Calculated properties

Task: estimate the PET-OMat-S (machine-learned potential) result for Hf2ZrTi6CN2 [Cm, #8].
Answer: bulk elastic modulus 133 GPa

Task: estimate the r2SCAN meta-GGA result for InAl2BN4 [P-42m, #111] (at 10 GPa).
Answer: cell parameter a 4.322 Å, unit cell dimension c 4.208 Å, calculated density 4.978 g/cm3, average nearest-neighbor distance ⟨dNN⟩ 1.752 Å, shortest bond length from Al to its first coordination sphere 1.885 Å and first-shell Al bond distance (max.) 1.885 Å

Q: What does r2SCAN meta-GGA give for V4CrPt5 [P4/mmm, #123]?
A: The magnitude of ms(Cr) with SOC is 3.13 μ_B.

Q: What does r²SCAN+rVV10 shifted to the HSE06 gap give for Na2PdIBr6 [P1, #1]?
A: The principal refractive index at 589 nm (29° from b) is 2.81, the 589 nm refractive index along an indicatrix axis inclined at 26° to a is 2.47 and the index of refraction at 589 nm for light polarized 32° from the c-axis is 3.24.

Task: estimate the r2SCAN meta-GGA result for Li4TaO4 [I4/m].
Answer: formation energy from the elements -2.37 eV per atom

Task: estimate the r2SCAN meta-GGA result for TiNb5C6 [C2/m].
Answer: spectral reflectance R(λ) at 450 nm 35 %, spectral reflectance R(λ) at 550 nm 37 %, spectral reflectance R(λ) at 633 nm 40 % and spectral reflectance R(λ) at 650 nm 41 %

Q: What does HSE06 hybrid DFT give for Sc2GaF9 [P-3m1]?
A: The calculated band-gap energy is 9.08 eV.

Q: What does HSE06 hybrid DFT give for MnH2Se2O8 [P21/c, #14]?
A: The calculated direct band gap is 3.92 eV.